At the r²SCAN level, Ta$_{2}$O$_{5}$ (C2/m) shows a unit cell volume of 245.0 Å³ and a number of formula units Z of 2.
According to GGA-PBE, HfNi$_{12}$Al$_{3}$ (P4/mmm) has a unit cell volume of 186.2 Å³ and a number of atoms in the cell of 16.
According to MS-PBEl, ScPt$_{2}$Ag (P4/mmm) has a unit cell volume (Z = 1) of 66.89 Å³.
At the LDA level, GaInP$_{2}$ (P3m1) shows a unit cell volume of 89.02 Å³ and a number of formula units Z of 1.
At the PET-MAD-S 1.6 (machine-learned potential) level, Cd2SSe (P3m1) shows a unit cell volume of 108.1 Å³, a number of formula units Z of 1 and a volume per atom of 27.03 Å³.
At the GGA-PBEsol level, ZnSbP (P1) shows a unit cell volume of 132.4 Å³ and a number of atoms in the cell of 6.
At the r²SCAN level, La$_{4}$RhAu$_{3}$ (Pmm2) shows a unit cell volume of 214.4 Å³, a number of atoms in the cell of 8 and a volume per atom of 26.80 Å³.
At the GGA-PBEsol level, cubic SrHfO$_{3}$ (Pm-3m) shows a unit cell volume of 68.88 Å³ and a number of formula units Z of 1.
According to GGA-PBE, hexagonal WO$_{3}$ (P6/mmm) has a unit cell volume (12 atoms) of 181.0 Å³.
At the GGA-PBEsol level, Sn$_{3}$Ge$_{2}$ (Imm2) shows a unit cell volume of 593.2 Å³ and a number of atoms in the cell of 20.
At the r²SCAN level, ZnPSe (Pmn2$_{1}$) shows a unit cell volume (Z = 2) of 116.9 Å³.
At the r2SCAN+rVV10 level, CdMg$_{3}$S$_{3}$Se (R3m) shows a unit cell volume (hexagonal axes) of 575.6 Å³ and a number of formula units Z of 3.
At the r2SCAN+U level, GaVF3 (Pm-3m) shows a unit cell volume of 70.40 Å³, a number of atoms in the cell of 5 and a volume per atom of 14.08 Å³.
According to r²SCAN, Ti$_{2}$Be$_{2}$Ga (Cmmm) has a unit cell volume (10 atoms) of 128.5 Å³.
At the r2SCAN+U+rVV10 level, Tl$_{5}$MnBr$_{8}$ (C2) shows a unit cell volume (56 atoms) of 1786 Å³ and a volume per atom of 31.89 Å³.
According to GGA-PBEsol, Fe$_{3}$RuAl$_{8}$ (Immm) (remark: doubtful: it relaxed to a cell whose proportions differ from the given one's by over 8%) has a unit cell volume of 307.6 Å³ and a number of atoms in the cell of 24.
According to GGA-PBEsol, GaInO$_{3}$ (R3c) has a unit cell volume (hexagonal axes) of 331.9 Å³, a number of formula units Z of 6 and a volume per atom of 11.06 Å³.
According to r²SCAN, B$_{6}$O (R-3m) has a unit cell volume (hexagonal axes) of 307.0 Å³ and a number of atoms in the cell of 42.
According to LDA, MoSeTe (C2/m) has a unit cell volume (Z = 8) of 537.4 Å³.
At the r2SCAN+rVV10 level, SnHgSe2 (P-6m2) shows a unit cell volume of 278.1 Å³, a number of formula units Z of 2 and a volume per atom of 34.76 Å³.
At the GGA-PBE level, NiIrGe (P4/nmm) shows a unit cell volume (6 atoms) of 81.59 Å³ and a volume per atom of 13.60 Å³.
According to r²SCAN, LaCoGe$_{3}$ (I4mm) has a unit cell volume of 185.3 Å³ and a number of atoms in the cell of 10.
At the r²SCAN level, WMoRh$_{2}$ (Pmm2) shows a unit cell volume of 58.20 Å³ and a number of atoms in the cell of 4.
According to r2SCANh, CuZn$_{3}$InS$_{5}$ (C222$_{1}$) has a unit cell volume of 808.4 Å³ and a number of formula units Z of 4.